First-principles data

With r2SCAN+rVV10, we obtain for BaAu<sub>2</sub>GeSe<sub>2</sub>S<sub>2</sub> [C2] a hole effective mass at 4° from the normal to the bc plane of 0.31 m₀, a m<sub>h</sub>* along b of 0.51 m₀ and a valence-band hole effective mass at an angle of 4° to c of 1.8 m₀.

With r2SCAN, we obtain for Li3Sc3ZrSe8 [R-3m] a hole effective mass in the ab plane of 0.37 m₀ and a hole mass parallel to the c-axis of 3.0 m₀.

Calculations on RbGa<sub>3</sub>Cl<sub>8</sub> [C2/m] with r2SCAN+rVV10 yield a m<sub>h</sub>* along b of 2.9 m₀, a hole effective mass at 5° from the normal to the bc plane of 11 m₀ and a valence-band hole effective mass at an angle of 5° to c of 49 m₀.

With r2SCAN, we obtain for La3AgSiS7 [P63] a hole effective mass in the ab plane of 1.9 m₀ and a hole mass parallel to the c-axis of 5.8 m₀.

Calculations on Sr<sub>2</sub>NiBr<sub>6</sub> [P2<sub>1</sub>/c] with r2SCAN+U+rVV10 yield an effective mass of holes at 3° to the ab-plane normal of 3.2 m₀ and a m<sub>h</sub> at 3° to [100] of 32 m₀.

Calculations on BiInS [C2/m] with r2SCAN+rVV10 yield a m<sub>h</sub>* along b of 0.12 m₀, an effective mass of holes at 3° to the ab-plane normal of 2.0 m₀ and a m<sub>h</sub> at 3° to [100] of 11 m₀.

Calculations on CsSmSe<sub>4</sub> [P4/nbm] with r2SCAN+rVV10 yield a hole effective mass in the ab plane of 0.31 m₀.

Calculations on KThCl<sub>5</sub> [C2/c] with r2SCAN+rVV10 yield a m<sub>h</sub>* along b of 5.5 m₀, a m<sub>h</sub> at 4° to [100] of 10 m₀ and an effective mass of holes at 4° to the ab-plane normal of 49 m₀.

Calculations on Ag<sub>2</sub>GeSiSe<sub>4</sub> [Pmn2<sub>1</sub>] with r2SCAN+rVV10 yield a hole mass along the a-axis of 0.25 m₀, a m<sub>h</sub>* along b of 0.64 m₀ and a hole mass parallel to the c-axis of 3.2 m₀.

With r2SCAN, we obtain for Sr<sub>5</sub>Si<sub>2</sub>N<sub>6</sub> [C2/m] a m<sub>h</sub>* along b of 1.6 m₀, a hole mass 28° off [101] of 1.8 m₀ and a hole mass 7° off [10−1] of 4.7 m₀.

With r2SCAN, we obtain for SrPdO3 [P63mc] a hole effective mass in the ab plane of 4.0 m₀ and a hole mass parallel to the c-axis of 1.7 m₀.

With r2SCAN+rVV10, we obtain for C<sub>14</sub>H<sub>11</sub>F<sub>2</sub>N<sub>3</sub>S [P-1] a hole effective mass at 5° from the b axis of 21 m₀ and a hole effective mass at 8° from the normal to the bc plane of 30 m₀.

With r2SCAN+rVV10, we obtain for Cs<sub>2</sub>NbBr<sub>4</sub>F<sub>2</sub> [C2/m] a m<sub>h</sub>* along b of 23 m₀, a m<sub>h</sub> at 20° to [100] of 48 m₀ and an effective mass of holes at 20° to the ab-plane normal of 48 m₀.

With r2SCAN+rVV10, we obtain for Na<sub>2</sub>LaBiS<sub>4</sub> [P2/m] a valence-band hole effective mass at an angle of 12° to c of 0.30 m₀, a hole effective mass at 12° from the normal to the bc plane of 1.2 m₀ and a m<sub>h</sub>* along b of 1.8 m₀.

With r2SCAN+rVV10, we obtain for In2S3 [I41md] a hole effective mass in the ab plane of 1.2 m₀ and a hole mass parallel to the c-axis of 4.4 m₀.

With r2SCAN, we obtain for SrRhTeO6 [P-31c] a hole effective mass in the ab plane of 3.9 m₀ and a hole mass parallel to the c-axis of 12 m₀.

With r2SCAN+U, we obtain for Li<sub>4</sub>MnRhO<sub>6</sub> [C2] a hole mass 5° off [10−1] of 2.7 m₀, a hole mass 5° off [101] of 3.4 m₀ and a m<sub>h</sub>* along b of 5.4 m₀.

With r2SCAN+U, we obtain for Y<sub>3</sub>Fe<sub>4</sub>CmO<sub>12</sub> [Pm] a m<sub>h</sub>* along b of 4.3 m₀, a m<sub>h</sub> at 3° to [100] of 8.0 m₀ and an effective mass of holes at 3° to the ab-plane normal of 11 m₀.

Calculations on CsClF6 [R-3m] with r2SCAN yield a hole effective mass in the ab plane of 6.1 m₀ and a hole mass parallel to the c-axis of 42 m₀.

With r2SCAN+U, we obtain for Ba<sub>2</sub>CeMoO<sub>6</sub> [I4/m] a hole effective mass in the ab plane of 12 m₀ and a hole mass parallel to the c-axis of 8.1 m₀.

With r2SCAN+rVV10, we obtain for Rb<sub>3</sub>Sr<sub>2</sub>NpSe<sub>6</sub> [C2/m] a hole mass along the a-axis of 2.0 m₀ and a m<sub>h</sub>* along b of 42 m₀.

With r2SCAN+U, we obtain for CaZnMnF6 [P-31c] a hole effective mass in the ab plane of 22 m₀.

With r2SCAN, we obtain for TaVO<sub>5</sub> [P4/n] a hole effective mass in the ab plane of 1.9 m₀ and a hole mass parallel to the c-axis of 1.9 m₀.

Calculations on KPaSe<sub>2</sub>S [P4/mmm] with r2SCAN+rVV10 yield a hole effective mass in the ab plane of 0.32 m₀ and a hole mass parallel to the c-axis of 27 m₀.

Calculations on TeS [P2<sub>1</sub>2<sub>1</sub>2<sub>1</sub>] with r2SCAN+rVV10 yield a hole mass along the a-axis of 0.57 m₀, a m<sub>h</sub>* along b of 1.5 m₀ and a hole mass parallel to the c-axis of 1.6 m₀.

With r2SCAN+rVV10, we obtain for DyPSe4 [P-1] a hole mass 4° off the (010) normal of 0.88 m₀, a valence-band hole effective mass at an angle of 8° to c of 1.8 m₀ and a hole effective mass at 9° from the normal to the bc plane of 4.5 m₀.

Calculations on CsICl<sub>3</sub> [I4/mmm] with r2SCAN+rVV10 yield a hole effective mass in the ab plane of 0.31 m₀.

Calculations on C<sub>8</sub>H<sub>18</sub>Cl<sub>6</sub>N<sub>10</sub>P<sub>6</sub> [P-1] with r2SCAN+rVV10 yield a hole mass 15° off [110] of 8.2 m₀, a hole mass 6° off [1−10] of 20 m₀ and an effective mass of holes at 16° to the ab-plane normal of 28 m₀.

Calculations on Cs<sub>3</sub>Ag<sub>2</sub>O<sub>4</sub> [Cmcm] with r2SCAN yield a hole mass parallel to the c-axis of 4.8 m₀ and a hole mass along the a-axis of 46 m₀.

With r2SCAN+U, we obtain for Fr<sub>2</sub>TlMo<sub>3</sub>F<sub>12</sub> [R-3m] a hole effective mass in the ab plane of 3.0 m₀ and a hole mass parallel to the c-axis of 19 m₀.

Calculations on La12Cu6O25 [C2] with r2SCAN yield a valence-band hole effective mass at an angle of 8° to c of 1.3 m₀, a hole effective mass at 8° from the normal to the bc plane of 2.0 m₀ and a m<sub>h</sub>* along b of 6.3 m₀.

With r2SCAN+U, we obtain for Zn<sub>2</sub>CrWO<sub>6</sub> [P2<sub>1</sub>/c] an effective mass of holes at 6° to the ab-plane normal of 12 m₀ and an effective mass of holes in the plane normal to that direction of 2.2 m₀.